First-principles data

orthorhombic Ga₄NiBa (No. 51)
functional: r²SCAN
hull distance: 71 meV atom⁻¹
cohesive energy per atom: 3.44 eV/atom
Fermi-level density of states: 0.32 per eV per atom
unrenormalized Sommerfeld coefficient γ0: 4.56 mJ/(mol K²)
volumetric mass density: 6.45 g cm⁻³

tetragonal CoCr₂B₂ (No. 127)
functional: PBEsol+DMFT
Sommerfeld coefficient γ: 25.270 mJ/(mol K²)

orthorhombic Bi₂O₅B (No. 36)
functional: r²SCAN
hull distance: 77 meV atom⁻¹
cohesive energy per atom: 4.70 eV/atom
Fermi-level density of states: 0.28 per eV per atom
unrenormalized Sommerfeld coefficient γ0: 5.28 mJ/(mol K²)
volumetric mass density: 8.25 g cm⁻³
E_form (SOC): -1.451 eV/atom

Fe3NiB2 (Fmm2)
functional: r²SCAN
hull distance: 21 meV atom⁻¹
cohesive energy per atom: 5.41 eV/atom
Fermi-level density of states: 0.36 per eV per atom
unrenormalized Sommerfeld coefficient γ0: 5.16 mJ/(mol K²)
volumetric mass density: 7.62 g cm⁻³